Task: estimate the DFT-r2SCAN result for tetragonal Ag₂Ba₂TeSeF₂ in P4mm, #99.
Answer: phonon entropy at 50 K 65.6 J/(mol K), phonon entropy at 100 K 152.0 J/(mol K), phonon entropy at 200 K 270.4 J/(mol K), phonon entropy at 298 K 346.4 J/(mol K), phonon entropy at 600 K 483.2 J/(mol K) and phonon entropy at 1000 K 584.8 J/(mol K)

Q: What does r²SCAN+U give for MgMn2(PO4)2 in P-1?
A: The phonon entropy at 50 K is 12 J/(mol K), the phonon entropy at 100 K is 52 J/(mol K), the phonon entropy at 200 K is 142 J/(mol K), the phonon entropy at 298 K is 220 J/(mol K), the phonon entropy at 600 K is 396 J/(mol K) and the phonon entropy at 1000 K is 549 J/(mol K).

Task: estimate the r²SCAN+rVV10 result for orthorhombic ordered MgSe₀.₇₅S₀.₂₅ in Pmn2₁, #31.
Answer: phonon entropy at 50 K 7.0 J/(mol K), phonon entropy at 100 K 20.2 J/(mol K), phonon entropy at 200 K 43.8 J/(mol K), phonon entropy at 298 K 61.0 J/(mol K), phonon entropy at 600 K 94.0 J/(mol K) and phonon entropy at 1000 K 119.0 J/(mol K)

Task: estimate the DFT-r2SCAN result for o-Ni₄B₃.
Answer: phonon entropy at 50 K 4.9 J/(mol K), phonon entropy at 100 K 26.6 J/(mol K), phonon entropy at 200 K 82.6 J/(mol K), phonon entropy at 298 K 130.9 J/(mol K), phonon entropy at 600 K 236.6 J/(mol K) and phonon entropy at 1000 K 321.3 J/(mol K)
Experiment gives it a standard entropy of 110.1 J/(mol K) (orthorhombic, 298 K).

Task: estimate the r²SCAN+rVV10 result for orthorhombic CuKS in Pnma, #62.
Answer: phonon entropy at 50 K 19.2 J/(mol K), phonon entropy at 100 K 46.8 J/(mol K), phonon entropy at 200 K 87.0 J/(mol K), phonon entropy at 298 K 114.0 J/(mol K), phonon entropy at 600 K 164.1 J/(mol K) and phonon entropy at 1000 K 201.9 J/(mol K)

Task: estimate the r²SCAN+rVV10 result for hexagonal Bi₃CuLa₅ in P6₃/mcm, #193.
Answer: phonon entropy at 50 K 91.8 J/(mol K), phonon entropy at 100 K 211.5 J/(mol K), phonon entropy at 200 K 357.3 J/(mol K), phonon entropy at 298 K 444.6 J/(mol K), phonon entropy at 600 K 600.3 J/(mol K) and phonon entropy at 1000 K 714.6 J/(mol K)

Task: estimate the r²SCAN+rVV10 result for tetragonal ordered Hg₀.₅Cd₀.₅S in P4̄m2, #115.
Answer: phonon entropy at 50 K 19.4 J/(mol K), phonon entropy at 100 K 37.0 J/(mol K), phonon entropy at 200 K 63.2 J/(mol K), phonon entropy at 298 K 81.2 J/(mol K), phonon entropy at 600 K 114.8 J/(mol K) and phonon entropy at 1000 K 140.0 J/(mol K)

Task: estimate the DFT-r2SCAN result for tetragonal GaHg₂CuS₄ in I4̄, #82.
Answer: phonon entropy at 50 K 58.4 J/(mol K), phonon entropy at 100 K 122.4 J/(mol K), phonon entropy at 200 K 223.2 J/(mol K), phonon entropy at 298 K 293.6 J/(mol K), phonon entropy at 600 K 427.2 J/(mol K) and phonon entropy at 1000 K 528.0 J/(mol K)

Task: estimate the r²SCAN+rVV10 result for orthorhombic SnCdSbP in I2₁2₁2₁, #24.
Answer: phonon entropy at 50 K 28.8 J/(mol K), phonon entropy at 100 K 65.2 J/(mol K), phonon entropy at 200 K 119.6 J/(mol K), phonon entropy at 298 K 156.0 J/(mol K), phonon entropy at 600 K 223.6 J/(mol K) and phonon entropy at 1000 K 274.4 J/(mol K)

Task: estimate the r²SCAN+U result for trigonal FeCaTeO₆ in P3̄1c, #163 (remark: Force constants that were fitted to randomly displaced supercells do give a clearly imaginary mode, which these waves may have missed).
Answer: phonon entropy at 50 K 9.0 J/(mol K), phonon entropy at 100 K 36.9 J/(mol K), phonon entropy at 200 K 102.6 J/(mol K), phonon entropy at 298 K 162.0 J/(mol K), phonon entropy at 600 K 294.3 J/(mol K) and phonon entropy at 1000 K 403.2 J/(mol K)

Q: What does DFT-r2SCAN give for orthorhombic WMg₃N₃ in Cmcm, #63?
A: The phonon entropy at 50 K is 4.9 J/(mol K), the phonon entropy at 100 K is 23.1 J/(mol K), the phonon entropy at 200 K is 73.5 J/(mol K), the phonon entropy at 298 K is 119.7 J/(mol K), the phonon entropy at 600 K is 224.0 J/(mol K) and the phonon entropy at 1000 K is 308.7 J/(mol K).

Task: estimate the DFT-r2SCAN result for orthorhombic VBaO₃Cl in Pnma, #62.
Answer: phonon entropy at 50 K 16.8 J/(mol K), phonon entropy at 100 K 50.4 J/(mol K), phonon entropy at 200 K 108.0 J/(mol K), phonon entropy at 298 K 152.4 J/(mol K), phonon entropy at 600 K 243.0 J/(mol K) and phonon entropy at 1000 K 316.2 J/(mol K)

Q: What does r²SCAN+rVV10 give for ZrGeTe4 in Cmc21?
A: The phonon entropy at 50 K is 39.6 J/(mol K), the phonon entropy at 100 K is 102.6 J/(mol K), the phonon entropy at 200 K is 190.8 J/(mol K), the phonon entropy at 298 K is 247.8 J/(mol K), the phonon entropy at 600 K is 350.4 J/(mol K) and the phonon entropy at 1000 K is 426.0 J/(mol K).

Q: What does r²SCAN+rVV10 give for tetragonal ordered Hg₀.₅Cd₀.₅Te in P4̄m2, #115?
A: The phonon entropy at 50 K is 26.6 J/(mol K), the phonon entropy at 100 K is 51.4 J/(mol K), the phonon entropy at 200 K is 82.8 J/(mol K), the phonon entropy at 298 K is 102.2 J/(mol K), the phonon entropy at 600 K is 136.6 J/(mol K) and the phonon entropy at 1000 K is 162.0 J/(mol K).

Task: estimate the r²SCAN+U result for orthorhombic NiGd₂BaO₅ in Immm, #71.
Answer: phonon entropy at 50 K 20.7 J/(mol K), phonon entropy at 100 K 69.3 J/(mol K), phonon entropy at 200 K 161.1 J/(mol K), phonon entropy at 298 K 232.2 J/(mol K), phonon entropy at 600 K 375.3 J/(mol K) and phonon entropy at 1000 K 486.0 J/(mol K)

Q: What does DFT-r2SCAN give for NASICON-type CsHf₂P₃O₁₂?
A: The phonon entropy at 50 K is 36 J/(mol K), the phonon entropy at 100 K is 104 J/(mol K), the phonon entropy at 200 K is 236 J/(mol K), the phonon entropy at 298 K is 344 J/(mol K), the phonon entropy at 600 K is 587 J/(mol K) and the phonon entropy at 1000 K is 796 J/(mol K).

Task: estimate the DFT-r2SCAN result for Sr3Be2O5 in P21/c.
Answer: phonon entropy at 50 K 19 J/(mol K), phonon entropy at 100 K 62 J/(mol K), phonon entropy at 200 K 146 J/(mol K), phonon entropy at 298 K 213 J/(mol K), phonon entropy at 600 K 359 J/(mol K) and phonon entropy at 1000 K 478 J/(mol K)

Task: estimate the DFT-r2SCAN result for aluminogermanate sodalite Al₃Na₄Ge₃O₁₂Br.
Answer: phonon entropy at 50 K 44 J/(mol K), phonon entropy at 100 K 138 J/(mol K), phonon entropy at 200 K 324 J/(mol K), phonon entropy at 298 K 476 J/(mol K), phonon entropy at 600 K 807 J/(mol K) and phonon entropy at 1000 K 1083 J/(mol K)

Task: estimate the DFT-r2SCAN result for tetragonal Al₃CuPr in I4mm, #107.
Answer: phonon entropy at 50 K 10.5 J/(mol K), phonon entropy at 100 K 41.5 J/(mol K), phonon entropy at 200 K 100.5 J/(mol K), phonon entropy at 298 K 144.0 J/(mol K), phonon entropy at 600 K 226.5 J/(mol K) and phonon entropy at 1000 K 289.5 J/(mol K)

Q: What does DFT-r2SCAN give for Zr2NiRuBi2 in I-42d?
A: The phonon entropy at 50 K is 21.6 J/(mol K), the phonon entropy at 100 K is 72.6 J/(mol K), the phonon entropy at 200 K is 156.0 J/(mol K), the phonon entropy at 298 K is 211.8 J/(mol K), the phonon entropy at 600 K is 313.8 J/(mol K) and the phonon entropy at 1000 K is 389.4 J/(mol K).

Q: What does DFT-r2SCAN give for orthorhombic ZnNi₂La₂ in Immm, #71?
A: The phonon entropy at 50 K is 38.0 J/(mol K), the phonon entropy at 100 K is 97.5 J/(mol K), the phonon entropy at 200 K is 175.5 J/(mol K), the phonon entropy at 298 K is 223.5 J/(mol K), the phonon entropy at 600 K is 309.5 J/(mol K) and the phonon entropy at 1000 K is 373.0 J/(mol K).

Task: estimate the DFT-r2SCAN result for SrAg(SO4)2 in P-1.
Answer: phonon entropy at 50 K 28 J/(mol K), phonon entropy at 100 K 84 J/(mol K), phonon entropy at 200 K 178 J/(mol K), phonon entropy at 298 K 252 J/(mol K), phonon entropy at 600 K 414 J/(mol K) and phonon entropy at 1000 K 553 J/(mol K)

Q: What does r²SCAN+U give for tetragonal MoGaMnO₆ in P4₂nm, #102?
A: The phonon entropy at 50 K is 3.6 J/(mol K), the phonon entropy at 100 K is 23.4 J/(mol K), the phonon entropy at 200 K is 81.0 J/(mol K), the phonon entropy at 298 K is 137.7 J/(mol K), the phonon entropy at 600 K is 268.2 J/(mol K) and the phonon entropy at 1000 K is 376.2 J/(mol K).

Task: estimate the r²SCAN+rVV10 result for galena (lead(II) sulfide) (PbS) in Fm3̄m, #225.
Answer: phonon entropy at 50 K 18.4 J/(mol K), phonon entropy at 100 K 41.0 J/(mol K), phonon entropy at 200 K 71.2 J/(mol K), phonon entropy at 298 K 90.2 J/(mol K), phonon entropy at 600 K 124.4 J/(mol K) and phonon entropy at 1000 K 149.8 J/(mol K)
In experiments on it, the standard entropy is 91.3 J/(mol K) (cubic, 298 K).

Q: What does DFT-r2SCAN give for trigonal Al₂Ga₄O₉ in P3̄c1, #165?
A: The phonon entropy at 50 K is 6 J/(mol K), the phonon entropy at 100 K is 33 J/(mol K), the phonon entropy at 200 K is 123 J/(mol K), the phonon entropy at 298 K is 214 J/(mol K), the phonon entropy at 600 K is 429 J/(mol K) and the phonon entropy at 1000 K is 609 J/(mol K).

Q: What does DFT-r2SCAN give for Al4C2SeS in I-4?
A: The phonon entropy at 50 K is 4.8 J/(mol K), the phonon entropy at 100 K is 27.2 J/(mol K), the phonon entropy at 200 K is 87.2 J/(mol K), the phonon entropy at 298 K is 140.0 J/(mol K), the phonon entropy at 600 K is 257.6 J/(mol K) and the phonon entropy at 1000 K is 354.4 J/(mol K).

Task: estimate the r²SCAN+rVV10 result for trigonal Ga₂Mg₂Te₂S₃ in P3̄m1, #164.
Answer: phonon entropy at 50 K 35.1 J/(mol K), phonon entropy at 100 K 101.7 J/(mol K), phonon entropy at 200 K 215.1 J/(mol K), phonon entropy at 298 K 295.2 J/(mol K), phonon entropy at 600 K 445.5 J/(mol K) and phonon entropy at 1000 K 558.9 J/(mol K)

Q: What does r²SCAN+rVV10 give for defect chalcopyrite zinc indium telluride (ZnIn2Te4)?
A: The phonon entropy at 50 K is 60.9 J/(mol K), the phonon entropy at 100 K is 139.3 J/(mol K), the phonon entropy at 200 K is 245.0 J/(mol K), the phonon entropy at 298 K is 312.2 J/(mol K), the phonon entropy at 600 K is 431.9 J/(mol K) and the phonon entropy at 1000 K is 520.8 J/(mol K).

Q: What does DFT-r2SCAN give for η-carbide Ni₆Mo₆C?
A: The phonon entropy at 50 K is 17 J/(mol K), the phonon entropy at 100 K is 88 J/(mol K), the phonon entropy at 200 K is 235 J/(mol K), the phonon entropy at 298 K is 344 J/(mol K), the phonon entropy at 600 K is 558 J/(mol K) and the phonon entropy at 1000 K is 720 J/(mol K).

Q: What does r²SCAN+rVV10 give for MgZn2Te3 in Cc?
A: The phonon entropy at 50 K is 40.2 J/(mol K), the phonon entropy at 100 K is 98.4 J/(mol K), the phonon entropy at 200 K is 183.6 J/(mol K), the phonon entropy at 298 K is 239.4 J/(mol K), the phonon entropy at 600 K is 341.4 J/(mol K) and the phonon entropy at 1000 K is 417.0 J/(mol K).

Q: What does DFT-r2SCAN give for monoclinic KMnC₃N₃ in P2₁/c, #14?
A: The phonon entropy at 50 K is 20.8 J/(mol K), the phonon entropy at 100 K is 59.2 J/(mol K), the phonon entropy at 200 K is 128.0 J/(mol K), the phonon entropy at 298 K is 181.6 J/(mol K), the phonon entropy at 600 K is 292.8 J/(mol K) and the phonon entropy at 1000 K is 383.2 J/(mol K).

Task: estimate the DFT-r2SCAN result for hexagonal CuTi₅Sb₃ in P6₃/mcm, #193.
Answer: phonon entropy at 50 K 20.7 J/(mol K), phonon entropy at 100 K 82.8 J/(mol K), phonon entropy at 200 K 197.1 J/(mol K), phonon entropy at 298 K 278.1 J/(mol K), phonon entropy at 600 K 429.3 J/(mol K) and phonon entropy at 1000 K 542.7 J/(mol K)